formula & functional & remark & result \\
\hline
P4/mmm TiAl(110) on Pmn21 AgCu2PS4(010) & r2SCAN+rVV10 & this method failed a lab check: work of separation & interfacial work of separation 2.08 J/m^2 \\
Pt₅Se₄(001) with a Cu(111) overlayer & r2SCAN+rVV10 & - & interfacial work of separation 1.98 J/m^2; shortest interfacial contact distance 2.38 Å; contact potential -0.444 eV \\
ScTaO₄(110) with a BaZnF₄(010) overlayer & r2SCAN+rVV10 & - & interfacial work of separation 0.720 J/m^2; shortest interfacial contact distance 2.07 Å; interfacial dipole -0.761 eV \\
Pnma LaLuO3(100) on F-43m GaAs(110) & r2SCAN+rVV10 & - & interfacial work of separation 1.41 J/m^2; shortest interfacial contact distance 1.89 Å; interfacial dipole -1.16 eV \\
CaTiO₃(100) with a CdF₂(110) overlayer & r2SCAN+rVV10 & - & interfacial work of separation 1.33 J/m^2; shortest interfacial contact distance 2.03 Å; interfacial dipole -1.10 eV \\
P63/mmc V2AlC(10-10) on F-43m NbFeSb(110) & r2SCAN+rVV10 & this method failed a lab check: work of separation & interfacial work of separation 2.33 J/m^2 \\
MgAl₂O₄(110) with a Sn(100) overlayer & r2SCAN+rVV10 & this method failed a lab check: work of separation & interfacial work of separation 0.64 J/m^2 \\
FeSe₂(101) with a NiO(100) overlayer & r2SCAN+rVV10 & - & interfacial work of separation 0.912 J/m^2; shortest interfacial contact distance 2.62 Å; interfacial dipole 0.126 eV \\
CoPt(100) with a Ti₃B₄(001) overlayer & r2SCAN+rVV10 & - & interfacial work of separation 4.59 J/m^2; shortest interfacial contact distance 2.25 Å; contact potential -0.912 eV \\
bcc W(110) with a Ta₂GaC(0001) overlayer & r2SCAN+rVV10 & - & interfacial work of separation 5.83 J/m^2; shortest interfacial contact distance 2.64 Å; contact potential 0.0658 eV \\
cubic ZnS(100) with a Cu(100) overlayer & r2SCAN+rVV10 & this method failed a lab check: work of separation & interfacial work of separation 1.59 J/m^2 \\
Pnma LaYO3(100) on R3m GeTe(11-20) & r2SCAN+rVV10 & - & interfacial work of separation 1.17 J/m^2; shortest interfacial contact distance 1.89 Å; interfacial dipole -1.80 eV \\
B(011̄2) with a hexagonal GaN(101̄0) overlayer & r2SCAN+rVV10 & - & interfacial work of separation 2.85 J/m^2; shortest interfacial contact distance 1.48 Å; interfacial dipole -0.75 eV \\
I4/mmm NbPd3(001) on F-43m NbRuSb(100) & r2SCAN+rVV10 & this method failed a lab check: work of separation & interfacial work of separation 3.63 J/m^2 \\
NaMgF₃(001) with a CaF₂(110) overlayer & r2SCAN+rVV10 & - & interfacial work of separation 0.763 J/m^2; shortest interfacial contact distance 2.26 Å; interfacial dipole -0.206 eV \\
P-4m2 InGaP2(100) [zincblende (110)] on P-4m2 AlInAs2(100) [zincblende (110)] & r2SCAN+rVV10 & - & interfacial work of separation 1.89 J/m^2; shortest interfacial contact distance 2.38 Å; interfacial dipole 0.15 eV \\